First-principles data

Calculations on non-crystalline zirconium titanium silicon oxide (Ti/(Zr+Ti+Si) = 0.35, Si/(Zr+Ti+Si) = 0.26) with r2SCAN+rVV10 (remark: a learned potential made the glass; this method failed its lab check; its conductivities tend to be low) yield a diffuson thermal conductivity (Allen-Feldman) at 300 K of 0.939 W/m·K and a coefficient of thermal diffusivity at 300 K of 0.405 mm²/s.